Simulation summary

Task: estimate the r2SCAN+rVV10 shifted to the HSE06 gap result for UTeBr (Pmmn).
Answer: refractive index at long wavelengths 2.47, electronic permittivity 6.12, refractive index at 589 nm 2.23, birefringence at long wavelengths 0.344, birefringence at 589 nm 0.696 and onset of direct absorption at 1 per μm 1.70 eV

Q: What does r2SCAN give for Bi_{P} in chalcopyrite-type zinc tin diphosphide (1 in 16)?
A: The theoretical widest gap near the Fermi level is 0.797 eV and the theoretical gap between filled and empty levels is 0.797 eV.
In experiments on undoped ZnSnP2 (chalcopyrite, I-42d), the band gap is 1.45 eV.

Task: estimate the r2SCAN result for TiNi3Al4 (100) (I4/mmm) (7.7 Å film).
Answer: density of states within about 0.2 eV of the Fermi level 0.661 states/eV per atom, spin polarisation near the Fermi level 5.75 % and largest spin moment on one atom 1.236 μB

Q: What does r2SCAN+rVV10 give for Rb3Nb6SBr17 (C2/c)?
A: The nearest neighbours (Nb–S) is 2.35 Å, the nearest neighbours (Nb–Br) is 2.58 Å and the nearest neighbours (Rb–Br) is 3.40 Å.

Q: What does r2SCAN+rVV10 with HSE06 band edges give for a Cu(111)/Ba3P2O8(0001) stack (remark: this method failed a lab check: a barrier's change between two metals on one substrate)?
A: The electron barrier is 5.49 eV and the hole barrier is 1.57 eV.

Task: estimate the r2SCAN result for LuRu2Ga (Fm-3m).
Answer: volume 15.7 Å³ per atom

Q: What does r2SCAN with HSE06 band edges give for YZn12 on 4H-SiC(000-1) (remark: this method failed its lab check)?
A: The electron barrier is 2.52 eV and the hole barrier is 0.61 eV.

Q: What does a dielectric-dependent hybrid with spin–orbit coupling give for the CaZr0.5Hf0.5O3/PbSnO3 heterojunction (substrate: PbSnO3(001))?
A: The hole barrier from the first layer into the second is -0.985 eV, the theoretical first layer's gap is 6.286 eV and the theoretical second layer's gap is 3.003 eV.